Calculated properties

At the DFT (r2SCAN) level, KMgP (space group P4/nmm, no. 129) shows a heat of formation of -0.81 eV/atom.